{"compound": "LiCa2NS", "space_group": "P4/mmm", "system": "gap: G0W0", "method": "the Bethe-Salpeter equation (on r2SCAN's bands)", "Bethe-Salpeter binding energy E_b of the first singlet exciton [eV]": 0.158, "offset of the lowest optically bright exciton above S_1 [meV]": 0.000, "splitting between the lowest singlet and the first non-dark singlet [meV]": 0.000, "total oscillator strength f_tot of the first bright exciton [per nm³]": 0.21, "f_osc (first bright exciton, optimal polarization) [per nm³]": 0.3, "E(S_1) − E(T_1) [meV]": 4.6}